Computed values

ZnIrF6 (space group R-3); r²SCAN and HSE06; ε∞: 2.67; ε0 − ε∞: 2.98; refraction index: 1.63; birefringence Δn: 0.026; below-gap reflectance: 0.058; αe: 8.47 Å³ per formula unit
Zn2CaSrF8 (space group #82); HSE06; ε∞: 2.16; refraction index: 1.47; birefringence Δn: 0.006; below-gap reflectance: 0.036; αe: 10.8 Å³ per formula unit
Cs2W3O12Te (space group #173); r2SCAN; ε∞: 4.09
Nb2SrO6 (space group #55); HSE06; ε∞: 4.40; refraction index: 2.10; birefringence Δn: 0.251; below-gap reflectance: 0.126; αe: 15.3 Å³ per formula unit
Ca4P6N12S (space group #217); HSE06; ε∞: 3.64; refraction index: 1.91; birefringence Δn: 0.000; below-gap reflectance: 0.097; αe: 36.3 Å³ per formula unit
VAgK2S4 (space group #70); r²SCAN and r²SCAN+rVV10 (remark: has imaginary modes); ε∞: 4.61; ε0 − ε∞: 2.77; refraction index: 2.15; birefringence Δn: 0.355; below-gap reflectance: 0.133; αe: 26.4 Å³ per formula unit
Zn5TeSe4 (space group #160); r2SCAN; ε∞: 6.77; ε0 − ε∞: 3.09; refraction index: 2.60; birefringence Δn: 0.008; below-gap reflectance: 0.198; αe: 37.5 Å³ per formula unit
NiSnF6 (space group R-3); HSE06; ε∞: 2.23; refraction index: 1.49; birefringence Δn: 0.012; below-gap reflectance: 0.039; αe: 7.18 Å³ per formula unit
FeNi2SbO6 (space group #146); HSE06; ε∞: 4.74; refraction index: 2.18; birefringence Δn: 0.027; below-gap reflectance: 0.137; αe: 13.9 Å³ per formula unit
Ba4OSe3 (space group #25); HSE06; ε∞: 4.46; refraction index: 2.11; birefringence Δn: 0.004; below-gap reflectance: 0.128; αe: 33.7 Å³ per formula unit
Gd2V2O7 (space group P-1); r²SCAN+U and HSE06 (remark: has imaginary modes); ε∞: 4.28; refraction index: 2.07; birefringence Δn: 0.098; below-gap reflectance: 0.121; αe: 17.8 Å³ per formula unit; highest LO frequency of the IR-active modes: 929 1/cm
Mo2K2O7 (space group #2); r2SCAN; ε∞: 3.14; ε0 − ε∞: 7.29; refraction index: 1.77; birefringence Δn: 0.219; below-gap reflectance: 0.078; αe: 17.5 Å³ per formula unit